| Crystal | Space group | Case | Functional | Remark | Result |
|---|---|---|---|---|---|
| orthorhombic hafnium digermanide (010) on rhombohedral molybdenum disulfide (0001) | - | - | r2SCAN+rVV10 | this method failed a lab check: work of separation | work of separation 1.16 J/m² |
| Sc3ZrCo4 | P4/mmm | - | r²SCAN | - | magnetisation 0.15 T; spin polarisation at Fermi level 40 % |
| Sc2Zn3Ge | R-3m | - | AM05 | - | volume 16 Å³/atom |
| Sr3Pd4Ga4 | I-43m | - | r²SCAN | - | absorption of a small sphere in water (400 to 700 nm) 29 μm²/μm³; absorption of a small sphere in water (700 to 1350 nm) 4.8 μm²/μm³ |
| K3CeDy3Se8 | R-3m | - | r2SCAN+rVV10 | 4f levels left out | energy above hull 33 meV/atom; density 5.02 g/cm³ |
| Ti9Cr4Fe | P6_3/mmc | - | r²SCAN | - | calculated band gap 0.0 eV |
| Sc2Pd3Sn2 | R3m | (11-20) surface, 9.1 Å film | r2SCAN+SOC | - | work function 4.0 eV |
| ZrNiP | P6_3/mmc | - | r²SCAN | - | states at the Fermi level per eV per atom of its element (Zr 4d) 0.92; states at the Fermi level per eV per atom of its element (Ni 3d) 0.56; states at the Fermi level per eV per atom of its element (P 3p) 0.092 |
| K3Si(NO3)F6 | P6_3/mmc | conduction-band electrons | r2SCAN with spin–orbit coupling | The electrons are so heavy that they may hop rather than move in bands, which the calculation assumes | Seebeck coefficient at 600 K (doping 1e+18 per cm³) -747 μV/K; Seebeck coefficient at 600 K (doping 1e+19 per cm³) -549 μV/K; Seebeck coefficient at 600 K (doping 1e+20 per cm³) -350 μV/K; Seebeck coefficient at 600 K (doping 1e+21 per cm³) -149 μV/K |
| KAgCr2O7 | Pnma | - | r²SCAN | - | hole mass (along b) 0.52 m_e; hole mass (along a) 15 m_e |
| ScO2 | C2/m | substitutional carbon impurity at the oxygen site, 4i site, fractional coordinates 0.4, 0, 0.55, in equilibrium with the competing phases the host would decompose into | r2SCAN with HSE06 band edges | - | formation energy with Fermi level in mid gap 7.15 eV |
| Nb4GaSi | I422 | on the lattice of Zr4GaSi | BEEF-vdW | - | density of states within about 0.2 eV of the Fermi level 0.836 states/eV per atom |
| hexagonal boron nitride (0001) on cubic cobalt disilicide (111) | - | - | r2SCAN+rVV10 | an idealized interface; this method failed its lab check | inverse interface capacitance with frozen ions 4.0 m²/F; added equivalent oxide thickness with frozen ions 1.4 Å |
| La5Pd5Cu2 | C2/m | - | r²SCAN | - | volume 24 Å³/atom |
| Sr2NiSi3 | Pmm2 | - | r²SCAN | - | mean interband ε2 from 800 to 2500 nm 14 |
| spinel Lu2MnSe4 | - | calculated at 600 K | r2SCAN+rVV10 | - | cubic forces at classical thermal displacements percent of harmonic 28; four phonon percent of heat carrying phonons scattering 19; tunnelling percent of conductivity 9 |
| CaMg4Zn2 | Cmmm | - | r²SCAN | - | mean Bader charge (Ca) 1.38 e; mean Bader charge (Mg) 0.75 e; mean Bader charge (Zn) -2.19 e |
| Ca2Eu2In2N | I4_1/amd | - | r²SCAN | - | shear modulus 32 GPa; Young's modulus 78 GPa |
| SrFe2I8 | C2/m | - | r2SCAN+U+rVV10 shifted to the HSE06 gap | - | calculated onset above band gap 0.05 eV; onset of direct absorption at 10 per μm 2.36 eV; direct absorption at 589 nm 0.00 per μm; efficiency of an ideal solar cell 0.5 μm thick by direct absorption 18.4 % |
| MgPdZn | Imma | - | r²SCAN | - | interband ε2 (0.5 eV) 81; interband ε2 (0.75 eV) 46; interband ε2 (1 eV) 29; interband ε2 (1.25 eV) 22; interband ε2 (1.5 eV) 14; interband ε2 (2 eV) 11 |
| La2RhIr4Ge3 | P-4m2 | - | r²SCAN | - | nearest neighbours (Ir–Ge) 2.47 Å; nearest neighbours (Rh–Ir) 2.53 Å; nearest neighbours (La–Ir) 3.23 Å |
| ordered Sc3SiTe0.5Se1.5 | C2/m | - | r²SCAN | - | field gradient Vzz (Si) -0.55 ×10²¹ V/m²; field gradient's asymmetry (Si) 0.23; field gradient Vzz (Te) 3.11 ×10²¹ V/m²; field gradient's asymmetry (Te) 0.40 |
| Zn3BeSe4 | I-42m | - | r²SCAN | - | mean phonon frequency (Zn) 149 cm-1; mean phonon frequency (Be) 443 cm-1; mean phonon frequency (Se) 164 cm-1 |
| Sr2Pd4InBi3 | P-4m2 | - | r2SCAN+rVV10 | - | electrons per atom (filled shells, Pd 4d) 9.4; band centre from the Fermi level (filled shells, Pd 4d) -3.07 eV; electrons per atom (filled shells, In 5s) 1.3; band centre from the Fermi level (filled shells, In 5s) -5.60 eV; electrons per atom (filled shells, In 5p) 2.2; band centre from the Fermi level (filled shells, In 5p) -2.65 eV |
| indium phosphide/CdS1−xTex (x = 0.0625) heterojunction on a (110) InP substrate | - | - | HSE06 with spin–orbit coupling | this method failed a lab check: barrier for electrons | electron barrier from the first layer into the second -0.188 eV |
| Eu5Pb3 | I4/mcm | (211) surface, ending in Eu over Eu and Eu | r²SCAN | - | tensile surface stress averaged over directions 0.9 N/m |
| ordered Mg0.8Zn0.2Se | R3m | - | r2SCAN and r2SCAN+rVV10 | signs depend on the cell's orientation | electrons' part of the Pockels coefficient (r22) -1.15 pm/V; electrons' part of the Pockels coefficient (r33) 1.06 pm/V; electrons' part of the Pockels coefficient (r13) -0.62 pm/V; electrons' part of the Pockels coefficient (r51) -0.64 pm/V |
| W2FeB2 | Immm | - | r²SCAN | - | energy of formation -0.4 eV/atom |
| Ba2InSbSe5 | Cmc21 | - | r²SCAN | - | powder d 6.08 pm/V; largest d with pump and harmonic polarised alike 10.9 pm/V; Miller ratio 0.021 pm/V |
| Ba3GaPu2O9 | P-3m1 | - | HSE06 | - | calculated least direct gap 1.41 eV |
| BiCu2GaSe4 | I-42m | - | r2SCAN+rVV10 | elastically unstable | density 6.18 g/cm³ |
| TiNbN2 | P4/mmm | ε_biax = +1.6% in the (001) plane, all other strains zero | PBEsol | - | density of states within about 0.2 eV of the Fermi level 0.472 states/eV per atom; mean Fermi velocity 7.805 10⁵ m/s; mean in-plane stress, positive in tension 11.76 GPa |